First-principles data

Calculations on C10H10N2O8S2Zn (space group P-1) with r2SCAN+rVV10 yield an energy separation between the two highest valence bands of 0.00 eV.

Calculations on CaNiZnSi2 (calcium nickel zinc silicide) (space group I-4m2) with r2SCAN meta-GGA yield an electron occupation of the 3d subshell per nickel atom of 9.0, a centroid of the occupied Ni 3d PDOS (EF = 0) of -1.88 eV, an electron occupation of the 3d subshell per zinc atom of 9.9, a centroid of the occupied Zn 3d PDOS (EF = 0) of -7.84 eV, an electron occupation of the 3p subshell per silicon atom of 3.6 and a centroid of the occupied Si 3p PDOS (EF = 0) of -3.27 eV.

With r2SCAN+U+rVV10, we obtain for SrV2F12 (strontium vanadium fluoride) (space group C2/c) (nonmagnetic calculation) a cell volume per atom of 13 Å³/atom.

Calculations on Sc2Ni3IrGe4 (scandium nickel iridium germanide) (space group P-4m2) with r2SCAN meta-GGA yield a real part of the relative permittivity at 633 nm of 2.2 and an absorptive part ε2 of the complex permittivity for 633 nm light of 20.

Calculations on RbNaMo3O10 (rubidium sodium molybdenum oxide) (space group Pnma) with r2SCAN meta-GGA yield a CBM effective mass of 2.30 m_0.

Calculations on Cs2SnHgBr6 (cesium tin mercury bromide) (space group R-3) (+1.2% biaxial strain parallel to (0001)) with HISS yield a theoretical direct band gap of 2.078 eV.

With HSE06 hybrid DFT, we obtain for AlGaNAs (space group Pmc2_1) a theoretical Eg of 0.6 eV.

Calculations on H vacancy in C20H14N2O8 (space group P-1) (site 2i at 0.38 0.3 0.01) with HSE06 hybrid DFT (remark: further charges may be stable) yield a trap level Et − Ev (0/-) of 0.83 eV and a trap depth Ec − Et (0/-) of 1.46 eV.

With r2SCAN+U, we obtain for K3PuF6 (potassium plutonium fluoride) (space group P2_1/c) an electron occupation of the 3p subshell per potassium atom of 6.0, a normalized first moment of the occupied K 3p projected density of states about the VBM of -13.71 eV, an electron occupation of the 6d subshell per plutonium atom of 0.9, a normalized first moment of the occupied Pu 6d projected density of states about the VBM of -5.54 eV, an electron occupation of the 5f subshell per plutonium atom of 5.2 and a normalized first moment of the occupied Pu 5f projected density of states about the VBM of -0.39 eV.

With HSE06, on the structure from r2SCAN+U, of the electrons alone, at long wavelengths, we obtain for SrV10O15 (strontium vanadium oxide) (space group Cmce) a Δn of 0.774 and a real part of the refractive index of 2.649.

Calculations on LaPdGe (lanthanum palladium germanide) (space group I4_1md) with r2SCAN meta-GGA yield a real part of the relative permittivity at 633 nm of -3.4 and an absorptive part ε2 of the complex permittivity for 633 nm light of 9.5.

Calculations on CeY3N4 (cerium yttrium nitride) (space group Pm-3m) with r2SCAN meta-GGA yield a density of 6.37 g/cc, an energy above the convex hull of competing phases of 21 meV/atom, an atomization energy per atom of 6.31 eV per atom and a total DOS at the Fermi energy of 0.61 per eV per atom.

With r2SCAN meta-GGA, we obtain for a neutral Cu vacancy (next to 4 Cu, 4 Mo and 4 Pt) in Mo3Pt2Cu3 (space group P-4m2) (32-atom cell) a density of states within about 0.4 eV of the Fermi energy of 0.629 states/eV per atom.

Calculations on Mn4Fe10Si4Bi5 (space group Cmmm) with r2SCAN meta-GGA yield a ⟨γ⟩_Wulff of 0.62 J/m2, a percentage of total facet area from the dominant form in the equilibrium morphology of 39 %, a degree of flatness of the equilibrium particle shape of 1.13, a crystal elongation from the Wulff construction of 1.67, a sphericity of the Wulff shape of 0.84 and an energy of formation for a particle 5 nanometres in size of 0.188 eV per atom.

With DFT (PBEsol), we obtain for Ni4Cu3 intermetallic (space group R3) a magnetization M of 0.2 μB/atom.

Calculations on La2Co4GaGe3 (space group P-4m2) with r2SCAN meta-GGA yield a cell volume per atom of 17 Å³/atom.

Calculations on Sc2CoP (space group P21/m) with r2SCAN meta-GGA yield an absorption cross section per unit volume of a small sphere in water from 400 to 700 nm of 19 μm²/μm³ and an absorption cross section per unit volume of a small sphere in water from 700 to 1350 nm of 4.3 μm²/μm³.

With DFT (PBEsol), we obtain for BaCdMnO4 (barium cadmium manganese oxide) (space group Fmm2) (remark: doubtful: it relaxed to a cell whose proportions differ from the given one's by over 8%) a CBM effective mass of 0.39 m_0.

With r2SCAN+U, we obtain for Sr2FeWO6 (strontium iron tungsten oxide) (space group P-1) a ΔE to next VB (same spin) of 0.02 eV.

With r2SCAN meta-GGA, we obtain for Ba2Pd6AlGe (barium palladium aluminum germanide) (space group C2/m) a Ba 5d projected DOS at the Fermi level (states/eV per Ba atom) of 0.22, a Pd 4d projected DOS at the Fermi level (states/eV per Pd atom) of 0.19, an Al 3p projected DOS at the Fermi level (states/eV per Al atom) of 0.45, a Ge 4s projected DOS at the Fermi level (states/eV per Ge atom) of 0.030 and a Ge 4p projected DOS at the Fermi level (states/eV per Ge atom) of 0.77.

Calculations on a defect pair of a calcium substitutional on gallium and a fluorine substitutional on oxygen (Ca_Ga–F_O) in β-Ga2O3 with PBE0 yield a trap level Et − Ev (+/0) of 0.84 eV.

Calculations on LaPuO5 (lanthanum plutonium oxide) (space group C2/c) with r2SCAN+U yield a cell volume per atom of 17 Å³/atom.

Calculations on MgBe2Te3 (magnesium beryllium telluride) (space group Cc) (evaluated at temperature T = 300 K) with r2SCAN+rVV10 yield a κ_lat (a axis) of 16 W/(m·K), a κL along b of 15 W/(m·K) and a LTC along the c-axis of 16 W/(m·K).

Calculations on Sc3Pd2PtIn3 intermetallic (space group P-62m) with r2SCAN meta-GGA yield a plasma frequency ωp of 3.41 eV, a root-mean-square Fermi velocity of 3.07 ×10⁵ m/s, a ρ0 × λ of 15.5 ×10⁻¹⁶ Ω m², a lowest Drude plasma frequency of 2.95 eV, an ωp,max of 4.19 eV and a ρλ along the most favorable axis of 10.2 ×10⁻¹⁶ Ω m².